First-principles data

r2SCAN linear response, Monte Carlo gives tetragonal MnAg4 in I4/m (transition: Curie) a linear-response Curie temperature TC of 400 K.